[r2SCAN+rVV10] non-crystalline SiZrOxNy (Si:Zr = 75:25, O:N = 41:59) (remark: a learned potential made the glass; this method failed its lab check; its conductivities tend to be low): Allen-Feldman thermal conductivity at 100 K = 0.412 W/(m·K), Allen-Feldman thermal conductivity at 150 K = 0.614 W/(m·K), Allen-Feldman thermal conductivity at 200 K = 0.764 W/(m·K), Allen-Feldman thermal conductivity at 250 K = 0.877 W/(m·K), Allen-Feldman thermal conductivity at 400 K = 1.08 W/(m·K), Allen-Feldman thermal conductivity at 500 K = 1.15 W/(m·K)
[r2SCAN meta-GGA] Ba2Cu2O3 in C2/m: volume = 21.1 Å3/atom
[r2SCAN meta-GGA] ThHg3 in P63/mmc: formation energy = -0.31 eV atom⁻¹
[HSE06 + SOC] Li3As in P63/mmc, n-type carriers: largest ratio of power factor to scattering time at room temperature = 4.5 ×10¹⁰ W/(m K² s), largest ratio of power factor to scattering time at 600 K = 13 ×10¹⁰ W/(m K² s), largest ratio of power factor to scattering time at 900 K = 22 ×10¹⁰ W/(m K² s)
[r2SCAN+rVV10] KPbInCl4 in I4mm: EFG Vzz (In) = -19.2 ×10²¹ V/m², asymmetry parameter η of the In EFG tensor = 0.00, abs(CQ) for In = 358 MHz, highest pure quadrupole resonance frequency of indium = 59.6 MHz
[r2SCAN meta-GGA] Ba3SiO in Imma, oxygen-site phosphorus, 1 in 6: substitution energy E_sub = 4.46 eV
[r2SCAN with HSE06 band edges] ordered Ba0.25Sr0.75F2 in Pm-3m, fluorine-site oxygen: zero-phonon line energy E_ZPL for capture of a hole by the defect with charge -1 = 4.39 eV, relaxation energy E_rel (hole capture, initial charge -1) = 1.43 eV, average vibrational quantum for hole capture by a center of charge -1 = 32 meV, lower bound on the electron–phonon coupling strength (Huang–Rhys S) for hole capture at defect charge -1 = 44.3, photoluminescence peak energy for radiative recombination of a valence-band hole with the defect in charge state -1 = 2.96 eV
[r2SCAN meta-GGA] CaIr4Si3 in P4/mmm: wavelength of the dip in R(λ) = 580 nm, dip reflectivity R_dip = 43 %
[r2SCAN+rVV10] C18H15BrO3 in P21: C 2p electron count per atom (filled states) = 2.7, occupied C 2p band center relative to the valence band maximum = -5.17 eV, H 1s electron count per atom (filled states) = 0.7, occupied H 1s band center relative to the valence band maximum = -5.84 eV, O 2p electron count per atom (filled states) = 4.2, occupied O 2p band center relative to the valence band maximum = -4.81 eV
[r2SCAN+D4] ordered Cd0.6Zn0.4S (100) in C2, 4.5 Å film: surface ionization potential = 6.39 eV
[r2SCAN meta-GGA] Ca2RhIn6 in P-3m1: ε″ (interband, 3 eV) = 13, ε″ (interband, 5 eV) = 5.1
[PET-OMat-S (machine-learned potential)] GdGa3O6 in R3, +1.2% uniaxial strain along [0001]: volume = 11.3 Å3/atom
[r2SCAN+rVV10] Na2Sn(OH)6 in R-3: volume = 9.2 Å3/atom
[r2SCAN+rVV10] CsCuPuS3 in Cmcm: stiffness coefficient c11 = 90.1 GPa, stiffness coefficient c12 = 20.3 GPa, stiffness coefficient c13 = 13.4 GPa, stiffness coefficient c22 = 47.0 GPa, stiffness coefficient c23 = 18.4 GPa, stiffness coefficient c33 = 116 GPa
[a learned potential, at 300 K with vibrations, on a structure that the potential relaxed and DFT didn't] KSrGeNbO6 in F-43m: volume at room temperature from a machine-learned potential including vibrational effects = 11.72 Å3/atom
[r2SCAN with HSE06's shift] non-crystalline Ge0.15Sb0.22Te0.13S0.5 (remark: a learned potential made the glass): n(1550 nm) = 2.811
[DFT (PBEsol)] Sc2ZrO in Cmmm (remark: without LO-TO splitting): highest Γ-point phonon frequency = 479 cm^-1
[r2SCAN+U] Cs2LiNpI6 in R-3m: energy above the convex hull = 7 meV atom⁻¹, theoretical density = 4.66 g/cc
[HSE06 hybrid DFT] Ba2PH in P4/nmm: volume = 27.4 Å3/atom
[r2SCAN meta-GGA] ordered Ta0.0625Nb0.9375 in Cmmm: width of the energy range where the principal components of Re ε differ in sign = 0.00 eV, average interband dielectric loss factor ε″ over the 800–2500 nm band = 9.7
[r2SCAN + SOC] BaZnO2 in Cmcm, electrons: Seebeck coefficient (1e+18 cm⁻³ doping, 300 K) = -361 uV/K, Seebeck coefficient (1e+19 cm⁻³ doping, 300 K) = -176 uV/K, Seebeck coefficient (1e+20 cm⁻³ doping, 300 K) = -51 uV/K
[r2SCAN+rVV10] Al2TeS2 in I41md, (110) surface, ending in S over Al: theoretical band gap energy at the crystal face = 2.71 eV
[r2SCAN+rVV10] AuInSe2 in I-42m, at 300 K: v_median of heat carriers along the axis of smallest κ = 1.1 km s⁻¹, median lifetime of heat-carrying phonons along the direction of lowest thermal conductivity = 36 ps
[r2SCAN meta-GGA] ordered Sn0.5Si2.5N4 in Pm: electron effective mass = 0.53 m_0
[r2SCAN meta-GGA] Ba2In5Sn3 in Ibam: resistivity–mean free path product along the worst axis = 84.3 ×10⁻¹⁶ Ω m²
[r2SCAN+rVV10] RbInTe2 in I4/mcm: VB1–VB2 splitting = 0.00 eV
[HSE06 hybrid DFT] Al4NPAs2 in P-42m, +2% biaxial strain in the (001) plane: frequency of the lowest Γ-point optical mode (negative values denote imaginary frequencies) = 118.5 cm^-1
[r2SCAN meta-GGA] L21 Cu2HfAl: formation energy = -0.36 eV atom⁻¹
[r2SCAN meta-GGA] LuNi4Au in F-43m: formation energy = -0.38 eV atom⁻¹
[r2SCAN with HSE06 band edges] BaIn2O4 in P21/c, oxygen self-interstitial, in the growth that favours it most (remark: further charges may be stable): midgap formation energy = 1.71 eV
[r2SCAN meta-GGA] Cu2O2F in C2/c: abs(CQ) for O = 7.66 MHz, highest pure quadrupole resonance frequency of oxygen = 2.25 MHz, EFG Vzz (F) = -10.5 ×10²¹ V/m², asymmetry parameter η of the F EFG tensor = 0.77
[r2SCAN+rVV10] non-crystalline Al0.76Mg0.24O1.38 (remark: a learned potential made the glass): ion-clamped dielectric constant = 2.77, static dielectric constant κ = 8.49